DFT results

Task: estimate the HSE06 result for BaNi3V2O8(OH)2 (No. 166).
Answer: theoretical E_g (direct) 3.57 eV

Q: What does HSE06 give for magnesium orthovanadate (Mg3V2O8) (No. 166)?
A: The theoretical E_g (direct) is 5.00 eV.
When Mg3V2O8 (Cmce) is measured, the optical gap is 3.85 eV (fundamental absorption boundary, optical absorption).

Q: What does r2SCANh give for KNbO3 (P4mm)?
A: The theoretical E_g (direct) is 3.71 eV, the density is 4.64 g/cc and the signed distance to the hull of all other phases (positive above) is -92 meV atom⁻¹.
When KNbO3 (orthorhombic, Amm2) is measured, the density is 4.617 g/cm³.

Task: estimate the HSE06 result for CaIn2S4 (P-3m1).
Answer: theoretical E_g (direct) 1.59 eV, density 3.51 g/cc and signed distance to the hull of all other phases (positive above) 15 meV atom⁻¹
In experiments on CaIn2S4 (Fd-3m), the band gap is 1.98 eV. In experiments on CaIn2S4 (spinel, Fd-3m), the density is 4.198 g/cm³ (X-ray density).